Computed values

We ran r2SCAN+SOC on orthorhombic CdAsP [I2_12_12_1, orthorhombic] (remark: The undoped crystal's own electrons and holes change the coefficient by 10 μV/K or more up to 10¹⁸ per cm³ at 900 K, and the second set's often at heavier doping and lower temperature too. Those values hang on the gap, and on giving electrons and holes the same relaxation time. r2SCAN usually makes a gap too narrow. HSE06 gives these bands a gap of 1.16 eV) and found that its intrinsic Seebeck coefficient along the a axis at 600 K is -402 μV/K, its intrinsic Seebeck coefficient along the a axis at 900 K is -286 μV/K, its thermopower S (undoped, b direction, 600 K) is -5 μV/K, its thermopower S (undoped, b direction, 900 K) is -71 μV/K, its c-axis Seebeck coefficient αc (undoped, T = 600 K) is -173 μV/K and its c-axis Seebeck coefficient αc (undoped, T = 900 K) is -143 μV/K.